Computed values

| Crystal | Space group | Method | Remark | Result |
|---|---|---|---|---|
| body-centered cubic Mo | - | revTPSS | - | volume of the unit cell (2 atoms) 31.07 Å³; volume per atom 15.53 Å³ |
| C4H3BrN2 | P21/c | rVV10 | - | volume of the unit cell 483.2 Å³; number of atoms in the cell 40; volume per atom 12.08 Å³ |
| Mo5Ag2 | Fmmm | EAM (force field) | - | volume of the unit cell (28 atoms) 457.0 Å³ |
| CaBi2 | Cmcm | r2SCAN+rVV10 | - | volume of the unit cell (12 atoms) 366.6 Å³ |
| TiNi3Au2 | Cmmm | hybrid DFT (HSE06) | - | volume of the unit cell (Z = 2) 161.6 Å³; volume per atom 13.47 Å³ |
| Zr2TaSi2 | Cmmm | DFT (r2SCAN) | - | volume of the unit cell (20 atoms) 350.0 Å³ |
| PdPtF6 | R-3 | hybrid DFT (HSE06) | doubtful: it relaxed to a cell whose proportions differ from the given one's by over 8% | volume of the unit cell (hexagonal axes) 351.1 Å³; number of atoms in the cell 24 |
| TaWTe4 | P-6m2 | rev-vdW-DF2 | - | volume of the unit cell 158.8 Å³; number of atoms in the cell 6 |